First-principles data

Pt2CdAl (P4/mmm) by LDA (VWN)+SOC (remark: doubtful) → ⟨vF⟩ 6.461 10⁵ m/s
Lu2RhNi (P4/mmm) by HSE06 → ⟨vF⟩ 6.951 10⁵ m/s, modulus of rigidity (Hill average) 45.79 GPa, E_Hill 120.7 GPa, stiffness matrix element C11 172.7 GPa, stiffness matrix element C12 73.67 GPa, stiffness matrix element C13 84.33 GPa